According to r2SCAN meta-GGA, the neutral Ge vacancy in Ge1 Ho1 Ti1 (P4/nmm) (in the germanium-rich limit) has a unrelaxed formation energy of 3.78 eV and a change of net moment without 4f moments of -0.8 μB. According to r2SCAN with spin–orbit coupling, As2 Be1 (P21/c) (remark: The undoped crystal's own electrons and holes change the coefficient by 10 μV/K or more up to 10¹⁸ per cm³ at 900 K, and the second set's often at heavier doping and lower temperature too. Those values hang on the gap, and on giving electrons and holes the same relaxation time. r2SCAN usually makes a gap too narrow. HSE06 gives these bands a gap of 1.40 eV) has a undoped conductivity over relaxation time (600 K) of 0.00077 ×10¹⁸ per Ω m s and a undoped conductivity over relaxation time (900 K) of 0.033 ×10¹⁸ per Ω m s. At the r2SCAN+rVV10 level, Ba1 Br4 Sr1 (R-3m) shows an energy above hull of 30 meV/atom, a cohesive energy of 4.15 eV/atom and a density of 4.27 g/cm³. According to r2SCAN meta-GGA, Ni2 Rh1 Sr2 (Immm) has a mean Bader charge (Sr) of 1.24 e, a mean Bader charge (Ni) of -0.66 e and a mean Bader charge (Rh) of -1.16 e. At the r2SCAN meta-GGA level, Ag1 Au6 Zn4 (I-42m) shows an absorption of a small sphere in water (400 to 700 nm) of 14 μm²/μm³ and an absorption of a small sphere in water (700 to 1350 nm) of 1.9 μm²/μm³. At the r2SCAN meta-GGA level, Ca1 Cu3 La1 (Cmcm) shows an elastic constant (C44) of 18.5 GPa, an elastic constant (C55) of 18.4 GPa and an elastic constant (C66) of 16.0 GPa. At the r2SCAN+rVV10 with HSE06 band edges level, antisite S on the F sublattice in F1 Rh1 S1 (P3m1) (defect formation energy minimized over growth conditions) (remark: further charges may be stable) shows a formation energy with Fermi level in mid gap of 1.05 eV. At the GW (G0W0 from HSE06) level, MgCd2WO6 (R3) (on the lattice of MgZn2WO6) shows a calculated band gap of 4.50 eV. According to r2SCAN+rVV10, Nb2Se3(10-1) [P21/m] on a titanium hydride (101) [I4/mmm] substrate has a work of separation of 0.77 J/m², a shortest distance across of 2.31 Å and a contact potential of 0.70 eV. According to HSE06 hybrid DFT, a N self-interstitial in luzonite-type InGa3N4 has a transition level above valence band (+2/+1) of 0.66 eV, a transition level below conduction band (+2/+1) of 1.48 eV, a transition level above valence band (+1/0) of 1.65 eV and a transition level below conduction band (+1/0) of 0.49 eV. At the r2SCAN meta-GGA level, Ag4 Mg5 Pt1 (P4/mmm) shows a mean Bader charge (Mg) of 1.57 e, a mean Bader charge (Pt) of -2.02 e and a mean Bader charge (Ag) of -1.46 e. According to r2SCAN meta-GGA, MgZrRh (Pnma) has a colour CIELAB (L*) of 78, a colour CIELAB (a*) of 0.00, a colour CIELAB (b*) of 2 and a colour CIELAB (C*) of 2. According to r2SCAN meta-GGA, Ca1 Ga1 Ir2 La1 (Imm2) has a shear modulus of 38.9 GPa, a Young's modulus of 104 GPa, a Poisson ratio of 0.33, a density of 9.88 g/cm³, a hydrostatic bulk modulus of 102 GPa and a universal anisotropy index of 0.58. At the GGA-PBEsol level, Bi1 K1 O6 Zr2 (P4mm) (constrained to the KBiTi2O6 lattice) shows a lowest optical phonon at the zone centre (negative if imaginary) of -98.69 cm⁻¹. According to r2SCAN and r2SCAN+rVV10, As6 Bi1 K3 Se12 (P-3) has a highest polar longitudinal frequency of 286 cm-1. According to r2SCAN with spin–orbit coupling, holes in the valence band of S4 Sr1 Y2 (Cmcm) has a highest power factor over relaxation time (900 K) of 27 ×10¹⁰ W/(m K² s).